We ran PET-OMat-S (machine-learned potential) on In2AlP2Sb (space group P-3m1, No. 164) and found that its volume of the unit cell is 131.4 Å³, its number of formula units Z is 1 and its volume per atom is 21.91 Å³. When IrIn6 (space group P4/mmm, No. 123) is calculated with DFT (r2SCAN), the unit cell volume is 168.6 Å³, the number of formula units Z is 1 and the volume per atom is 24.09 Å³. When GaAlN2 (space group P3m1, No. 156) is calculated with DFT (LDA), the volume of the unit cell is 42.57 Å³, the number of atoms in the cell is 4 and the volume per atom is 10.64 Å³. We ran DFT (r2SCAN) on KBa2AcO4 (space group P2/m, No. 10) and found that its volume of the conventional unit cell (Z = 1) is 162.4 Å³.